| crystal | space group | case | experiment | method | calculated band gap [eV] |
|---|---|---|---|---|---|
| La2AsTe | P63/mmc | - | - | PBEsol | 0.00 |
| RuSn<sub>2</sub> | I4/mcm, tetragonal | - | - | r²SCAN | 0.00 |
| CaMg<sub>30</sub>ZnO<sub>32</sub> | P4/mmm, tetragonal | - | - | HSE06 | 6.02 |
| CsF<sub>3</sub> | R-3m, rhombohedral | - | - | HSE06 | 4.06 |
| Fr<sub>2</sub>MoI<sub>6</sub> | Fm-3m, cubic | - | - | HSE06 | 0.52 |
| Rh<sub>4</sub>CuIn<sub>3</sub> | P4/mmm, tetragonal | - | - | HSE06 | 0.00 |
| AsNO | Cc, monoclinic | - | - | HSE06 | 4.22 |
| CeAgAs<sub>2</sub> | P4/nmm, tetragonal | (100) surface, 4.0-Å-thick slab | - | r²SCAN | 0.00 |
| RaCrS<sub>2</sub> | P4/nmm, tetragonal | - | - | HSE06 | 1.16 |
| Fe<sub>2</sub>WO<sub>6</sub> | Pnnm, orthorhombic | - | - | r²SCAN+U | 2.33 |
| In3B2As5 | Imm2 | - | - | LAK | 0.46 |
| zinc-blende CdSe | F-43m, cubic | - | band gap = 1.7 eV (zincblende, 300 K) | HSE06+D3 | 1.58 |
| NbRh3 | Pm-3m | +1.5% biaxial strain in the (110) plane | - | HSE06 | 0.00 |
| AmCm<sub>3</sub>V<sub>4</sub>O<sub>16</sub> | C222, orthorhombic | - | - | HSE06 | 3.10 |
| Hf<sub>2</sub>WN<sub>3</sub> | I4/mmm, tetragonal | - | - | r²SCAN | 0.00 |
| teepleite (Na<sub>2</sub>H<sub>4</sub>BO<sub>4</sub>Cl) | - | - | - | evGW0@r²SCAN | 8.45 |